Calculated properties

## monoclinic Cs2USe3 (C2/m)
r2SCAN+rVV10 results
cell volume V: 867.1 Å³
number of atoms in the cell: 24
volume per atom: 36.13 Å³